DFT results

formula & symmetry & case & functional & remark & result \\
\hline
monoclinic RuAsTe & #14 & - & r²SCAN & - & mean Bader charge on ruthenium atoms -0.03 e; mean Bader charge on arsenic atoms -0.09 e; mean Bader charge on tellurium atoms 0.12 e \\
Be2SeS & I-42d & interstitial Be, in the growth that favours it most & r2SCAN with HSE06 band edges & further charges may be stable & formation energy at the VBM for charge state +2 -1.04 eV; formation energy at the VBM for charge state +1 1.82 eV; formation energy at the VBM for charge state 0 4.64 eV \\
tetragonal BaPd$_2$PtAs$_2$ & #139 & - & r²SCAN & - & mean Bader charge on barium atoms 1.43 e; mean Bader charge on palladium atoms -0.20 e; mean Bader charge on platinum atoms -0.93 e; mean Bader charge on arsenic atoms -0.05 e \\
cubic Mg$_3$Al$_2$ & #213 & - & r²SCAN & - & C11 84.9 GPa; C12 41.2 GPa; C44 30.7 GPa \\
InAuCa$_{4}$N$_{2}$ & Amm2 & - & r²SCAN & - & imaginary part of the dielectric constant due to interband transitions at 3 eV 6.9; imaginary part of the dielectric constant due to interband transitions at 5 eV 3.8 \\
triclinic MgTiSiO$_5$ & #1 & - & r²SCAN & - & C24 26.2 GPa; C25 13.7 GPa; C26 -48.8 GPa; C34 12.4 GPa; C35 23.5 GPa; C36 -22.6 GPa \\
rhombohedral CeMgPN & #166 & - & r²SCAN & - & electron DOS mass m$_{de}$ 8.5 m0; CB effective density of states at 300 K 6.2e+20 cm^-3; energy separation to the next conduction band 0.09 eV; effective hole mass 2.0 m0; hole density-of-states effective mass 3.7 m0; N$_V$ (300 K) 1.8e+20 cm^-3 \\
trigonal CaAg$_6$Cl$_8$ & #147 & - & r2SCAN+rVV10 & - & E above hull 51 meV/atom; cohesive energy of the solid 3.16 eV atom⁻¹; volumetric mass density 4.78 g/cm³ \\
B20 cobalt monosilicide & - & uniaxial strain ε = +3% along [111] & HSE & - & theoretical bandgap energy 0.00 eV \\
monoclinic Sr$_5$V$_2$N$_6$ & #15 & - & r2SCAN shifted to the HSE06 gap & - & refractive index n$_c$ at 589 nm 2.02; refractive index n$_b$ at 589 nm 2.34; index of refraction for 589 nm light polarized perpendicular to the bc-plane 2.37 \\
monoclinic CsYMo$_2$O$_8$ & #13 & - & r²SCAN & - & C46 3.9 GPa \\
CaTa2Rh3 & P4/mmm & - & r²SCAN & - & average Bader volume of Ca 13.9 Å³; average Bader volume of Ta 13.4 Å³; average Bader volume of Rh 21.9 Å³ \\
monoclinic Ti$_2$Cr$_2$C$_3$ & #12 & (001) facet, 9.6 Å thick film & SevenNet-0 (machine-learned potential) & - & surface energy per unit area 1.70 J m-2 \\
orthorhombic SrZrO$_3$(101)/cubic Si(100) interface & - & - & r2SCAN+rVV10 & - & shortest film–substrate distance 1.69 Å; interface dipole Δ -1.94 eV \\
orthorhombic K$_2$NiAs$_2$ & #63 & - & r2SCAN+rVV10 & - & bulk modulus K 27 GPa \\
rhombohedral SrPd$_2$Pt & #166 & - & r²SCAN & - & lightness in the CIE L*a*b* color space 80; redness (a*) -1; yellowness (b*) 4; C* 4 \\
BaOs2O8 & C2/m & - & r2SCAN+rVV10 & - & average Bader volume of Ba 23.6 Å³; average Bader volume of Os 12.6 Å³; average Bader volume of O 15.2 Å³ \\
monoclinic Ca$_2$BiFeO$_6$ & #12 & - & r2SCAN+U & - & C46 -0.8 GPa \\
tetragonal ZrPd$_5$Ga$_2$ & #139 & - & r²SCAN & - & reflectance at a wavelength of 450 nm 61 %; reflectance at a wavelength of 550 nm 53 %; reflectance at a wavelength of 633 nm 48 %; reflectance at a wavelength of 650 nm 48 % \\
hexagonal Zr$_5$Sb$_3$P & #193 & - & r²SCAN & - & reflectance at a wavelength of 450 nm 48 %; reflectance at a wavelength of 550 nm 51 %; reflectance at a wavelength of 633 nm 57 %; reflectance at a wavelength of 650 nm 57 % \\
V3Co3Ga2 & R3m & - & r²SCAN & - & magnetic moment 0.00 μB per atom \\
hexagonal InZr$_3$N$_2$ & #194 & - & r²SCAN & - & plasma frequency 2.7 eV; rms Fermi velocity √⟨v_F²⟩ 0.29 ×10⁶ m/s; electron–phonon coupling-weighted log-average phonon energy ħω_log 24 meV; ħω̄_2 32 meV; product λ⟨ω²⟩ of electron-phonon coupling strength and mean-square phonon energy 730 meV²; phonon energy at 50% of the integrated e-ph coupling strength λ 22 meV \\
trigonal MgLaNi$_2$Si$_2$ & #164 & neutral Mg antisite on the La site, 24 atoms per supercell & r²SCAN & - & mean outward relaxation of the nearest neighbours around the defect -0.032 Å; displacement d$_{max}$ of the most displaced host atom 0.159 Å \\
rhombohedral KAg$_2$Be$_2$F$_7$ & #155 & - & r²SCAN & - & electron effective mass m* 0.92 m0 \\
monoclinic W$_2$O$_3$(PO$_4$)$_2$ & #11 & - & r2SCAN shifted to the HSE06 gap & - & E$_{onset}$ (direct absorption, α = 1/μm) 3.97 eV; theoretical excess of the optical onset over the energy gap 0.14 eV; E$_{onset}$ (direct absorption, α = 10/μm) 4.47 eV; direct optical absorption coefficient α at λ = 589 nm 0.00 per μm; photovoltaic efficiency limit of a 0.5 μm film from direct optical transitions 0.1 % \\
monoclinic Ba$_3$Zn$_6$Si$_4$TeO$_{20}$ & #12 & - & r²SCAN & - & electron DOS mass m$_{de}$ 0.45 m0; CB effective density of states at 300 K 7.5e+18 cm^-3; energy separation to the next conduction band 1.60 eV; effective hole mass 4.7 m0; hole density-of-states effective mass 4.5 m0; N$_V$ (300 K) 2.4e+20 cm^-3 \\
orthorhombic aluminum nitride & #58 & wavelength: 170, thickness: 2000, diameter: 80, bias: 5, gap: HSE06, bands: semilocal & HSE06, without spin-orbit coupling & - & theoretical energy gap of the photodiode's absorbing layer 5.43 eV \\
rhombohedral Tl$_2$HfI$_6$ & #148 & - & r2SCAN+rVV10 shifted to the HSE06 gap & - & E$_{onset}$ (direct absorption, α = 1/μm) 2.98 eV; theoretical excess of the optical onset over the energy gap 0.07 eV; E$_{onset}$ (direct absorption, α = 10/μm) 3.16 eV; direct optical absorption coefficient α at λ = 589 nm 0.00 per μm; photovoltaic efficiency limit of a 0.5 μm film from direct optical transitions 4.7 % \\
Cs5RbZnCoO5 & Cm & - & r2SCAN+U+rVV10 & - & volume magnetization μ$_{0M}$ 0.11 T \\
wurtzite-kesterite Ag$_2$ZnSiS$_4$ & - & Bi at the S position (site 4 of 4), substitution level 1/16 & GGA-PBEsol & - & M$_{tot}$ per cell 1 μ_B; largest local spin magnetic moment μ$_{spin}$ 0.204 μ_B \\
X1-gadolinium oxyorthosilicate & - & - & r²SCAN & - & specific heat (300 K) 0.352 J g⁻¹ K⁻¹ \\
monoclinic ZnGa$_4$Al & #15 & - & r²SCAN & - & average Bader volume of Zn 15.5 Å³; average Bader volume of Ga 19.2 Å³; average Bader volume of Al 12.9 Å³ \\